DFT results

| Crystal | Space group | Method | Directionally averaged high-frequency permittivity |
|---|---|---|---|
| Ba₂CdUO₆ | Fm3̄m, #225 | DFT-r2SCAN | 4.34 |
| calcium arsenate (Ca₃(AsO₄)₂) | R3̄m, #166 | DFT-r2SCAN | 3.23 |